Formula	Space group	Method	Result	experiment
LiSrPo3	P4/nmm	r2SCAN+rVV10	density 7.12 g/cc; energy relative to competing phases 51 meV per atom; cohesive energy of the solid 3.14 eV atom⁻¹; Fermi-level density of states 0.21 per eV per atom	-
tetragonal barium dioxide	I4/mmm	PBEsol	lattice parameter along the a axis 3.773 Å; c-axis lattice parameter 6.752 Å; density 5.849 g/cc; mean distance to the closest neighbouring atom 1.864 Å; longest Ba bond length in the first coordination shell 2.769 Å	a = 3.807, c = 6.83 Å, density 5.43 g/cm³ (tetragonal)